First-principles data

With r2SCAN, we obtain for the half-Heusler NbCoSb(110) surface an adsorption energy of whole NH3 in r2SCAN of -1.39 eV.
Calculations on the LiSn3(0001) surface (R-3m) with r2SCAN yield an adsorption energy of whole NH3 in r2SCAN of -0.76 eV.